1. As2 La1 O2 Y1 Zn2 (space group P4mm), negative charge carriers (e⁻): r²SCAN + spin-orbit coupling highest power factor over relaxation time (with a coefficient of at least 100 microvolt per K, 300 K) 3.2 ×10¹⁰ W/(m K² s), highest power factor over relaxation time (with a coefficient of at least 100 microvolt per K, 600 K) 12 ×10¹⁰ W/(m K² s), highest power factor over relaxation time (with a coefficient of at least 100 microvolt per K, 900 K) 47 ×10¹⁰ W/(m K² s)
2. BaBi4O6Br2 (space group I4/mmm), electrons: HSE06 + spin-orbit coupling highest power factor over relaxation time (300 K) 2.9 ×10¹⁰ W/(m K² s), highest power factor over relaxation time (600 K) 7.0 ×10¹⁰ W/(m K² s), highest power factor over relaxation time (900 K) 11 ×10¹⁰ W/(m K² s)
3. ZnInGaTeSe$_3$ (space group P1, triclinic), electron transport: r²SCAN + spin-orbit coupling highest power factor over relaxation time (with a coefficient of at least 100 microvolt per K, 300 K) 1.6 ×10¹⁰ W/(m K² s), highest power factor over relaxation time (with a coefficient of at least 100 microvolt per K, 600 K) 6.9 ×10¹⁰ W/(m K² s), highest power factor over relaxation time (with a coefficient of at least 100 microvolt per K, 900 K) 18 ×10¹⁰ W/(m K² s)
4. DyAsS (space group Pnma, orthorhombic), hole carriers: HSE06 hybrid DFT highest power factor over relaxation time (600 K) 15 ×10¹⁰ W/(m K² s), highest power factor over relaxation time (900 K) 44 ×10¹⁰ W/(m K² s)
5. ScNbSi$_2$O$_8$ (space group I-4m2, tetragonal), hole carriers: HSE06 + spin-orbit coupling highest power factor over relaxation time (with a coefficient of at least 100 microvolt per K, 300 K) 9.0 ×10¹⁰ W/(m K² s)
6. tetragonal ADA (ammonium dihydrogen arsenate), electron transport: HSE06 + spin-orbit coupling highest power factor over relaxation time (300 K) 3.0 ×10¹⁰ W/(m K² s), highest power factor over relaxation time (600 K) 8.4 ×10¹⁰ W/(m K² s), highest power factor over relaxation time (900 K) 15 ×10¹⁰ W/(m K² s)
7. K$_2$MoO$_2$S$_2$ (potassium dithiomolybdate) (space group C2/c, monoclinic), electron transport: r²SCAN + spin-orbit coupling highest power factor over relaxation time (300 K) 11 ×10¹⁰ W/(m K² s), highest power factor over relaxation time (600 K) 18 ×10¹⁰ W/(m K² s), highest power factor over relaxation time (900 K) 19 ×10¹⁰ W/(m K² s)
8. LiSr3NbO6 (space group R-3c), electrons: HSE06 + spin-orbit coupling highest power factor over relaxation time (300 K) 20 ×10¹⁰ W/(m K² s), highest power factor over relaxation time (600 K) 33 ×10¹⁰ W/(m K² s), highest power factor over relaxation time (900 K) 36 ×10¹⁰ W/(m K² s)
9. Cs2PtH4 (space group P42/mnm), electrons: r²SCAN + spin-orbit coupling highest power factor over relaxation time (300 K) 19 ×10¹⁰ W/(m K² s), highest power factor over relaxation time (600 K) 32 ×10¹⁰ W/(m K² s), highest power factor over relaxation time (900 K) 40 ×10¹⁰ W/(m K² s)
10. ordered In$_{0.25}$Al$_{0.75}$P (space group P-43m, cubic), hole carriers: r²SCAN + spin-orbit coupling highest power factor over relaxation time (300 K) 21 ×10¹⁰ W/(m K² s), highest power factor over relaxation time (600 K) 60 ×10¹⁰ W/(m K² s), highest power factor over relaxation time (900 K) 100 ×10¹⁰ W/(m K² s)
11. BaZr$_4$(PO$_4$)$_6$ (space group R-3, rhombohedral), electron transport: r²SCAN + spin-orbit coupling (remark: The electrons are so heavy that they may hop rather than move in bands, which the calculation assumes) highest power factor over relaxation time (300 K) 3.6 ×10¹⁰ W/(m K² s)
12. magnesium scandium selenide spinel, electron transport: HSE06 + spin-orbit coupling highest power factor over relaxation time (300 K) 6.2 ×10¹⁰ W/(m K² s), highest power factor over relaxation time (600 K) 22 ×10¹⁰ W/(m K² s), highest power factor over relaxation time (900 K) 40 ×10¹⁰ W/(m K² s)
13. antifluorite rubidium oxide (space group Fm-3m, cubic), hole carriers: r²SCAN + spin-orbit coupling highest power factor over relaxation time (300 K) 38 ×10¹⁰ W/(m K² s), highest power factor over relaxation time (600 K) 54 ×10¹⁰ W/(m K² s), highest power factor over relaxation time (900 K) 58 ×10¹⁰ W/(m K² s)
14. BaInAsO (space group Pmc2$_1$, orthorhombic), electron transport: HSE06 + spin-orbit coupling highest power factor over relaxation time (with a coefficient of at least 100 microvolt per K, 900 K) 16 ×10¹⁰ W/(m K² s)
15. CaZrGe$_2$O$_7$ (space group C2, monoclinic), hole carriers: r²SCAN + spin-orbit coupling highest power factor over relaxation time (300 K) 11 ×10¹⁰ W/(m K² s), highest power factor over relaxation time (600 K) 16 ×10¹⁰ W/(m K² s), highest power factor over relaxation time (900 K) 17 ×10¹⁰ W/(m K² s)
16. HgIn$_2$Se$_4$ (mercury indium selenide) (space group I-4, tetragonal), hole carriers: r²SCAN + spin-orbit coupling (remark: The undoped crystal's own electrons and holes change the coefficient by 10 μV/K or more up to 10¹⁸ per cm³ at 900 K, and the second set's often at heavier doping and lower temperature too. Those values hang on the gap, and on giving electrons and holes the same relaxation time. r2SCAN usually makes a gap too narrow. HSE06 gives these bands a gap of 1.33 eV) highest power factor over relaxation time (300 K) 8.3 ×10¹⁰ W/(m K² s), highest power factor over relaxation time (600 K) 27 ×10¹⁰ W/(m K² s), highest power factor over relaxation time (900 K) 47 ×10¹⁰ W/(m K² s)
17. Ba(BrO$_3$)$_2$·H$_2$O (space group C2/c, monoclinic), electron transport: r²SCAN + spin-orbit coupling highest power factor over relaxation time (300 K) 13 ×10¹⁰ W/(m K² s), highest power factor over relaxation time (600 K) 24 ×10¹⁰ W/(m K² s), highest power factor over relaxation time (900 K) 30 ×10¹⁰ W/(m K² s)
18. KIn$_3$Cr$_2$O$_8$(OH)$_6$ (space group R-3m, rhombohedral), hole carriers: HSE06 + spin-orbit coupling highest power factor over relaxation time (300 K) 8.5 ×10¹⁰ W/(m K² s), highest power factor over relaxation time (600 K) 13 ×10¹⁰ W/(m K² s), highest power factor over relaxation time (900 K) 16 ×10¹⁰ W/(m K² s)
19. CuIn$_2$AsTe$_2$ (space group I-4m2, tetragonal), electron transport: HSE06 + spin-orbit coupling highest power factor over relaxation time (with a coefficient of at least 100 microvolt per K, 300 K) 0.81 ×10¹⁰ W/(m K² s), highest power factor over relaxation time (with a coefficient of at least 100 microvolt per K, 600 K) 2.3 ×10¹⁰ W/(m K² s)
20. Ag2HgGeTe2Se2 (space group Fmm2), holes: r²SCAN + spin-orbit coupling (remark: The undoped crystal's own electrons and holes change the coefficient by 10 μV/K or more up to 10¹⁹ per cm³ at 300 K, up to 10²⁰ at 600 K and up to 10²⁰ at 900 K, and the second set's often at heavier doping and lower temperature too. Those values, of which some even have their sign reversed, hang on the overlap, and on giving electrons and holes the same relaxation time. r2SCAN can close a real gap. HSE06 gives these bands a gap of 0.20 eV) highest power factor over relaxation time (300 K) 15 ×10¹⁰ W/(m K² s), highest power factor over relaxation time (600 K) 36 ×10¹⁰ W/(m K² s), highest power factor over relaxation time (900 K) 49 ×10¹⁰ W/(m K² s)
21. In(TeO$_3$)Cl (space group P2$_1$/c, monoclinic), electron transport: r²SCAN + spin-orbit coupling highest power factor over relaxation time (with a coefficient of at least 100 microvolt per K, 300 K) 13 ×10¹⁰ W/(m K² s)
22. Cu$_2$MgGeSe$_4$ (space group I-42m, tetragonal), hole carriers: HSE06 + spin-orbit coupling highest power factor over relaxation time (300 K) 11 ×10¹⁰ W/(m K² s), highest power factor over relaxation time (600 K) 38 ×10¹⁰ W/(m K² s), highest power factor over relaxation time (900 K) 68 ×10¹⁰ W/(m K² s)
23. Ba$_3$ZnPtO$_6$ (space group R-3c, rhombohedral), hole carriers: HSE06 + spin-orbit coupling highest power factor over relaxation time (300 K) 13 ×10¹⁰ W/(m K² s), highest power factor over relaxation time (600 K) 12 ×10¹⁰ W/(m K² s), highest power factor over relaxation time (900 K) 11 ×10¹⁰ W/(m K² s)
24. Y3TaO7 (space group C2221), holes: r²SCAN + spin-orbit coupling highest power factor over relaxation time (300 K) 6.8 ×10¹⁰ W/(m K² s), highest power factor over relaxation time (600 K) 18 ×10¹⁰ W/(m K² s), highest power factor over relaxation time (900 K) 23 ×10¹⁰ W/(m K² s)